Computed values

Within SOGGA, the (110) surface plane of half-Heusler YbPtSb (slab thickness = 4.6 Å) is found to have a N(E) within ~0.2 eV of E_F of 0.709 states/eV per atom. Within PBEsol, tetragonal Ru₃Pt₂NiAl₂ (P4/mmm, tetragonal) (+1.8% shear deformation between [001] and [110]) is found to have a N(E) within ~0.2 eV of E_F of 0.926 states/eV per atom, a strain energy of 2.336 meV/atom and a tangential stress of 3.128 GPa. Within PBEsol, tetragonal TaRuFe₂ (P4/mmm, tetragonal) is found to have a N(E) within ~0.2 eV of E_F of 1.110 states/eV per atom, a ⟨v_F⟩ of 3.495 10⁵ m/s, a near-E_F spin polarization of -28.88 %, a largest atomic spin magnetic moment of 1.250 μ_B, a magnetocrystalline anisotropy per atom (positive favours an easy axis over an easy plane) of -0.163 meV/atom and a uniaxial magnetocrystalline anisotropy constant K_u (positive for easy axis) of -2.037 MJ/m³. Within r²SCAN, BaZrCu (P4/nmm) is found to have a N(E) within ~0.2 eV of E_F of 1.118 states/eV per atom, a ħω_p (directional average) of 3.177 eV, an in-plane Drude plasma frequency of 3.530 eV, an orientation-averaged ρλ product of 14.28 10⁻¹⁶ Ω m², an in-plane ρλ product of 11.42 10⁻¹⁶ Ω m² and a ρ_0λ along c of 28.54 10⁻¹⁶ Ω m². Within LDA, NbZr2C (Cmcm) (+1% biaxial strain in the (010) plane) is found to have a N(E) within ~0.2 eV of E_F of 0.892 states/eV per atom. Within HSE06, cubic Ti₂WAl (Fm-3m, cubic) is found to have a N(E) within ~0.2 eV of E_F of 0.540 states/eV per atom and a ⟨v_F⟩ of 3.819 10⁵ m/s. Within HSE06, the (001) surface plane of orthorhombic Nb₆Mo₅Al (Immm, orthorhombic) (slab thickness = 20.3 Å) is found to have a N(E) within ~0.2 eV of E_F of 0.553 states/eV per atom. tetragonal CaZr₂Ir₂ (I4/mmm, tetragonal) (biaxial ε_∥ = -3%, (001) plane) was studied in LAK, where its N(E) within ~0.2 eV of E_F equals 0.642 states/eV per atom, its strain energy equals 22.26 meV/atom and its average in-plane normal stress (+ tensile, − compressive) equals -5.355 GPa. Within WC, hexagonal Mg₃CuAl₃Ge₂ (P-62m, hexagonal) is found to have a N(E) within ~0.2 eV of E_F of 0.302 states/eV per atom. orthorhombic WRu₂VC₄ (Pmm2, orthorhombic) was studied in LAK, where its N(E) within ~0.2 eV of E_F equals 0.187 states/eV per atom. AgGeBi (P3m1) was studied in r²SCAN (remark: doubtful: the cell's symmetry or starting geometry may have kept it from a lower structure), where its N(E) within ~0.2 eV of E_F equals 0.406 states/eV per atom and its ⟨v_F⟩ equals 8.538 10⁵ m/s. Within AM05, orthorhombic La₄CoBiSb (Amm2, orthorhombic) is found to have a N(E) within ~0.2 eV of E_F of 0.779 states/eV per atom. HfOsP (P-62m) (on the lattice of TiOsP) was studied in HSE06, where its N(E) within ~0.2 eV of E_F equals 0.426 states/eV per atom. Within HSE06, tetragonal WCu₄Al₃ (I4/mmm, tetragonal) is found to have a N(E) within ~0.2 eV of E_F of 0.246 states/eV per atom. NbPt3 (Pm-3m) (+1% biaxial strain in the (001) plane, other dimensions held) was studied in r²SCAN, where its N(E) within ~0.2 eV of E_F equals 1.315 states/eV per atom, its ⟨v_F⟩ equals 2.480 10⁵ m/s, its strain energy equals 5.615 meV/atom and its average in-plane normal stress (+ tensile, − compressive) equals 5.485 GPa. Within r²SCAN, SrMgAg (I4/mmm) is found to have a N(E) within ~0.2 eV of E_F of 0.690 states/eV per atom, a ħω_p (directional average) of 4.877 eV, an in-plane Drude plasma frequency of 5.501 eV, an intraband plasma energy for polarisation parallel to the c axis of 3.293 eV, an orientation-averaged ρλ product of 14.42 10⁻¹⁶ Ω m² and an in-plane ρλ product of 11.93 10⁻¹⁶ Ω m².